* SnTi2Ca3O9 [P4/mmm, no. 123]: PBEsol unit cell volume 178.8 Å³, number of formula units Z 1
* Al2ScTe4 [Imma, no. 74]: PET-MAD-S 1.6 (machine-learned potential) unit cell volume (Z = 4) 827.1 Å³
* Ni3Co3GeSi5 [Pmm2, no. 25]: r²SCAN unit cell volume 136.7 Å³, number of formula units Z 1
* GaNaH4 [F-43m, no. 216]: GAM unit cell volume (Z = 4) 360.9 Å³
* As4O2S2TeSe [Cm]: rVV10 unit cell volume 438.2 Å³, number of formula units Z 2, volume per atom 21.91 Å³
* Pr2SeS2 [Pnma, no. 62]: HSE06 unit cell volume 503.4 Å³, number of atoms in the cell 20
* In5P2As3 [I-4m2, no. 119]: GFN1-xTB (tight binding) unit cell volume (20 atoms) 548.8 Å³
* β-HfB2O5: AM05 unit cell volume (32 atoms) 271.0 Å³
* Ca6Ge2Se3S5 [R3m, no. 160]: HSE06 unit cell volume (hexagonal axes) 1159 Å³, number of atoms in the cell 48
* Fe2AgNaO4 [P63/mmc, no. 194]: r2SCAN+U unit cell volume 184.8 Å³, number of formula units Z 2
* V2ZnSe4 [C2/m, no. 12]: PET-OMat-S (machine-learned potential) unit cell volume (14 atoms) 265.2 Å³
* chalcopyrite GaAgTe2: r2SCAN+rVV10 unit cell volume (16 atoms) 482.2 Å³, volume per atom 30.14 Å³
* HfTiC2 [Pmmn]: PBE unit cell volume (8 atoms) 91.06 Å³
* C16H8N4 [P21/c, no. 14]: r2SCAN+rVV10 unit cell volume 558.9 Å³, number of atoms in the cell 56
* Mo2BSn [P63/mmc, no. 194]: r²SCAN unit cell volume 120.0 Å³, number of atoms in the cell 8, volume per atom 15.00 Å³
* RhMo2Ti3 [P4/mmm, no. 123]: PBEsol unit cell volume (Z = 1) 89.76 Å³
* Al2Zn2MgTe6 [C2, no. 5]: r2SCAN+rVV10 unit cell volume 673.6 Å³, number of atoms in the cell 22
* AlMgYLa [Imm2, no. 44]: PET-OMat-S (machine-learned potential) unit cell volume (8 atoms) 215.2 Å³
* TiTaSi4 [Amm2]: PBEsol unit cell volume 171.0 Å³, number of atoms in the cell 12, volume per atom 14.25 Å³
* α-Cr: OFR2 unit cell volume (2 atoms) 22.12 Å³, volume per atom 11.06 Å³
* Pt2Sc3Mg [P4/mmm, no. 123]: r2SCAN+SOC unit cell volume 115.1 Å³, number of atoms in the cell 6, volume per atom 19.19 Å³
* MnCoCuF6 [Pc, no. 7]: r2SCAN+U unit cell volume (18 atoms) 215.6 Å³
* Ca2MgNi3H9 [P-3m1]: SCAN unit cell volume 121.1 Å³, number of formula units Z 1
* InAgS2 [R3m, no. 160]: r²SCAN unit cell volume (hexagonal axes) 263.0 Å³, number of atoms in the cell 12, volume per atom 21.92 Å³
* Mo3V8 [C2/m, no. 12]: PBEsol unit cell volume (Z = 2) 297.9 Å³, volume per atom 13.54 Å³
* Co4Pd4Fe [C2/m, no. 12]: MACE-MPA-0 (machine-learned potential) unit cell volume 240.0 Å³, number of formula units Z 2
* Cu3Cr2IrO6 [C2/m]: r2SCAN+U unit cell volume (24 atoms) 270.7 Å³
* Zr2Ba3O7 [I4/mmm, no. 139]: SevenNet-l3i5 (machine-learned potential) unit cell volume (24 atoms) 400.0 Å³, volume per atom 16.67 Å³
* Fr2SrCdAt6 [P-3m1]: r2SCAN+rVV10 unit cell volume 483.6 Å³, number of atoms in the cell 10
* Be15Co8Hf6 [Fm-3m, no. 225]: r²SCAN unit cell volume 1300 Å³, number of atoms in the cell 116
* Zn3Ca2O5 [R3m, no. 160]: rigid-ion Morse (force field) unit cell volume (hexagonal axes) 425.2 Å³, number of atoms in the cell 30, volume per atom 14.17 Å³
* CaSr3 [Pmmm, no. 47]: r²SCAN unit cell volume (4 atoms) 212.0 Å³, volume per atom 53.01 Å³